At the r2SCAN with hybrid band edges level, an indium phosphide channel with a Sm$_{0.6}$Ta$_{0.4}$O$_{1.9}$ dielectric (remark: a learned potential made the glass; this method failed its lab check; 4f levels left out) shows an electron barrier of 2.298 eV and a hole barrier of 2.203 eV.
At the r2SCAN and r2SCAN+rVV10 level, chalcopyrite InLiSe$_{2}$ (remark: signs depend on the cell's orientation) shows an ions' part of the Pockels coefficient (r63) of -0.89 pm/V and an ions' part of the Pockels coefficient (r41) of -0.04 pm/V.
According to r2SCAN shifted to the HSE06 gap, K$_{2}$LaO$_{6}$Pu [Fm$\bar{3}$m] has an onset of direct absorption at 10 per μm of 3.55 eV, a direct absorption at 589 nm of 0.00 per μm and an efficiency of an ideal solar cell 0.5 μm thick by direct absorption of 1.5 %.
According to r2SCAN meta-GGA, Pt$_{2}$ZnZr [Pmmn] has a formation energy of -1.0 eV per atom.
According to r2SCAN meta-GGA, F$_{43}$Sr$_{13}$Y$_{6}$ [R3] has a nearest neighbours (Y–F) of 2.24 Å and a nearest neighbours (Sr–F) of 2.44 Å.
According to r2SCAN meta-GGA, AgAs$_{3}$La$_{2}$Pd$_{4}$ [P$\bar{4}$m2] has a plasma frequency of 3.42 eV, a rms Fermi velocity of 4.85 ×10⁵ m/s, a resistivity times mean free path of 21.5 ×10⁻¹⁶ Ω m², a lowest plasma frequency of 2.26 eV, a highest plasma frequency of 3.87 eV and a resistivity times mean free path along best axis of 17.2 ×10⁻¹⁶ Ω m².
At the r2SCAN+U level, Ag$_{2}$Br$_{9}$Cs$_{3}$Pu [P$\bar{3}$m1] shows a nearest neighbours (Ag–Br) of 2.71 Å, a nearest neighbours (Pu–Br) of 2.82 Å and a nearest neighbours (Cs–Br) of 3.80 Å.
According to r2SCAN with HSE06 band edges, oxygen replacing arsenic (O$_{\mathrm{As}}$) in As$_{2}$CaGa$_{2}$ [P6$_{3}$/mmc] (in the growth that favours it most) (remark: further charges may be stable) has a formation energy with Fermi level at valence band top (charge -3) of 2.09 eV.
According to HSE06 hybrid DFT, Pb$_{2}$S$_{4}$SnZn [Pm] has a calculated band gap of 1.9 eV.
According to r2SCAN + SOC, holes in MgHgSe2 [Cm] (remark: The undoped crystal's own electrons and holes change the coefficient by 10 μV/K or more up to 10¹⁸ per cm³ at 900 K, and the second set's often at heavier doping and lower temperature too. Those values hang on the gap, and on giving electrons and holes the same relaxation time. r2SCAN usually makes a gap too narrow. HSE06 gives these bands a gap of 1.43 eV) has a Seebeck coefficient at 300 K (doping 1e+18 per cm³) of 486 μV/K, a Seebeck coefficient at 300 K (doping 1e+19 per cm³) of 295 μV/K, a Seebeck coefficient at 300 K (doping 1e+20 per cm³) of 143 μV/K and a Seebeck coefficient at 300 K (doping 1e+21 per cm³) of 55 μV/K.
At the HSE06 hybrid DFT level, AgClH$_{2}$O [Pmma] (+2% biaxial strain in the (001) plane, other dimensions held) shows a calculated band gap of 2.9 eV.
According to r2SCAN meta-GGA, AsHoSe [Pnma] (at 300 K) has a median free path (heat carriers) of 18 nm, a median speed (heat carriers) of 2.0 km/s and a median lifetime (heat carriers) of 9.7 ps.